{"formula": "MgB4", "sg": "No. 62", "xc": "HSE06", "maximum directional lattice thermal conductivity κ_lat at T = 300 K (BTE with HSE06 force constants) [W m-1 K-1]": 17.83, "HSE06 isotope effect P = κ_pure/κ_nat − 1 on the lattice thermal conductivity at 300 K [%]": 8.88}
{"formula": "InP3O9", "sg": "No. 2", "case": "temperature: 300", "xc": "HSE06", "maximum directional lattice thermal conductivity κ_lat at T = 300 K (BTE with HSE06 force constants) [W m-1 K-1]": 2.92, "κL,avg (300 K, isotopically pure, BTE, HSE06) [W m-1 K-1]": 2.68, "four-phonon scattering fraction for heat-carrying phonons at 300 K (BTE, HSE06) [%]": 33.2, "phonon mean free path at 50% cumulative lattice thermal conductivity at 300 K (BTE, HSE06) [nm]": 13.2, "κ_lat (a axis, 300 K, HSE06 BTE) [W m-1 K-1]": 2.51, "lattice thermal conductivity along the b axis at 300 K from the Boltzmann transport equation with HSE06 [W m-1 K-1]": 2.69}
{"formula": "Cu2CdSiTeSe3", "sg": "No. 8", "xc": "HSE06", "maximum directional lattice thermal conductivity κ_lat at T = 300 K (BTE with HSE06 force constants) [W m-1 K-1]": 3.28}
{"formula": "Cs2NaGaF6", "sg": "No. 166", "case": "temperature: 300", "xc": "HSE06", "maximum directional lattice thermal conductivity κ_lat at T = 300 K (BTE with HSE06 force constants) [W m-1 K-1]": 0.93, "κL,avg (300 K, isotopically pure, BTE, HSE06) [W m-1 K-1]": 0.89, "four-phonon scattering fraction for heat-carrying phonons at 300 K (BTE, HSE06) [%]": 17.0, "phonon mean free path at 50% cumulative lattice thermal conductivity at 300 K (BTE, HSE06) [nm]": 12.2, "κ_lat (a axis, 300 K, HSE06 BTE) [W m-1 K-1]": 0.93, "lattice thermal conductivity along the b axis at 300 K from the Boltzmann transport equation with HSE06 [W m-1 K-1]": 0.93}
{"formula": "Hg2Ge2AsP3", "sg": "No. 5", "case": "temperature: 300", "xc": "HSE06", "maximum directional lattice thermal conductivity κ_lat at T = 300 K (BTE with HSE06 force constants) [W m-1 K-1]": 2.67, "κL,avg (300 K, isotopically pure, BTE, HSE06) [W m-1 K-1]": 2.55, "four-phonon scattering fraction for heat-carrying phonons at 300 K (BTE, HSE06) [%]": 17.5, "phonon mean free path at 50% cumulative lattice thermal conductivity at 300 K (BTE, HSE06) [nm]": 87.5, "κ_lat (a axis, 300 K, HSE06 BTE) [W m-1 K-1]": 2.54, "lattice thermal conductivity along the b axis at 300 K from the Boltzmann transport equation with HSE06 [W m-1 K-1]": 2.52}
{"formula": "NiO", "sg": "No. 225", "case": "temperature: 300", "xc": "HSE06", "remark": "without scattering by spins", "maximum directional lattice thermal conductivity κ_lat at T = 300 K (BTE with HSE06 force constants) [W m-1 K-1]": 40.03, "κL,avg (300 K, isotopically pure, BTE, HSE06) [W m-1 K-1]": 41.44, "κ_lat (a axis, 300 K, HSE06 BTE) [W m-1 K-1]": 40.03, "lattice thermal conductivity along the b axis at 300 K from the Boltzmann transport equation with HSE06 [W m-1 K-1]": 40.03, "lattice thermal conductivity along the c axis at 300 K (BTE, HSE06) [W m-1 K-1]": 40.03, "measured": "thermal conductivity 20 W/(m K) (ceramic, 300 K, 11.5% porosity), thermal conductivity 0.4 W/(cm K) (273 K)"}
{"formula": "SrLu2O4", "sg": "No. 62", "xc": "HSE06", "maximum directional lattice thermal conductivity κ_lat at T = 300 K (BTE with HSE06 force constants) [W m-1 K-1]": 9.13}
{"formula": "Mg2GaSbN4", "sg": "No. 7", "case": "temperature: 300", "xc": "HSE06", "maximum directional lattice thermal conductivity κ_lat at T = 300 K (BTE with HSE06 force constants) [W m-1 K-1]": 55.61, "κL,avg (300 K, isotopically pure, BTE, HSE06) [W m-1 K-1]": 53.59, "four-phonon scattering fraction for heat-carrying phonons at 300 K (BTE, HSE06) [%]": 2.2, "phonon mean free path at 50% cumulative lattice thermal conductivity at 300 K (BTE, HSE06) [nm]": 350.1, "κ_lat (a axis, 300 K, HSE06 BTE) [W m-1 K-1]": 49.07, "lattice thermal conductivity along the b axis at 300 K from the Boltzmann transport equation with HSE06 [W m-1 K-1]": 51.15}